{"formula": "AlNi", "sg": "R-3", "xc": "DFT-r2SCAN", "perceptual lightness L*": 74, "a* value": 1, "colour coordinate b*": -1, "CIE 1976 a,b chroma": 1}
{"formula": "Au3Ba7Rh", "sg": "Cm", "xc": "DFT-r2SCAN", "ρλ along the worst axis [×10⁻¹⁶ Ω m²]": 66.3}
{"formula": "NbCo", "sg": "Cmcm", "xc": "DFT-r2SCAN", "mean atoms-in-molecules (AIM) basin volume for Nb [Å³]": 14.1, "mean atoms-in-molecules (AIM) basin volume for Co [Å³]": 14.7}
{"formula": "Zn4B6O12Se", "sg": "I-43m", "xc": "DFT-r2SCAN", "electron DOS mass mde [m₀]": 0.48, "conduction band effective density of states Nc at 300 K [cm^-3]": 8.3e+18, "splitting between the lowest and second-lowest conduction bands [eV]": 1.94, "hole mass [m₀]": 4.0, "hole density-of-states effective mass [m₀]": 9.8, "effective density of states in the valence band at 300 K [cm^-3]": 7.7e+20}
{"formula": "Cs3I9Zr2", "sg": "P6_3/mmc", "xc": "DFT-HSE06", "calculated Eg^dir [eV]": 1.35, "calculated band gap with SOC [eV]": 1.12, "calculated minimum vertical band gap in the presence of SOC [eV]": 1.33}
{"formula": "CaNi2Ga", "sg": "R-3m", "xc": "DFT-r2SCAN", "absorptive part of the interband relative permittivity at 3 eV": 8.7, "absorptive part of the interband relative permittivity at 5 eV": 4.3}
{"formula": "La5Sn2", "sg": "C2/c", "xc": "DFT-r2SCAN", "Drude plasma frequency [eV]": 1.74, "rms Fermi velocity ⟨v_F²⟩^(1/2) [×10⁵ m/s]": 1.93, "ρ0 × λ [×10⁻¹⁶ Ω m²]": 33.8, "lowest Drude plasma frequency [eV]": 1.63, "maximum plasma frequency [eV]": 1.83, "electrical resistivity times electron mean free path (ρ·λ) for transport along the best axis [×10⁻¹⁶ Ω m²]": 30.9}
{"formula": "BrCl3Li2Na2", "sg": "P4/mmm", "xc": "r2SCAN+D3(BJ)", "direction-averaged optical dielectric constant": 2.696, "n∞ (orientational average)": 1.642, "refractive index difference ne − no": -0.001}
{"formula": "tetragonal CHN", "sg": "I4mm", "case": "at 2 GPa", "xc": "HSE06+D3", "calculated min. direct gap [eV]": 8.145}
{"formula": "TiNiPb", "sg": "F-43m", "case": "on the lattice of TiPtPb", "xc": "DFT-HSE06", "calculated min. direct gap [eV]": 1.304, "maximum atom-resolved spin moment [μB]": 0.000}
{"formula": "BaCCuF2O3", "sg": "P6_3/m", "xc": "r2SCAN+U", "principal EFG component Vzz at the Ba site [×10²¹ V/m²]": -1.40, "barium electric field gradient (EFG) asymmetry parameter": 0.00, "Ba NQCC (absolute value) [MHz]": 8.01, "highest NQR transition frequency for Ba [MHz]": 4.01, "principal EFG component Vzz at the Cu site [×10²¹ V/m²]": 25.7, "copper electric field gradient (EFG) asymmetry parameter": 0.00}
{"formula": "Ba3InIr2O12ScSr3", "sg": "R32", "case": "(11-20) surface", "xc": "DFT-r2SCAN", "surface formation energy [J m⁻²]": 0.9}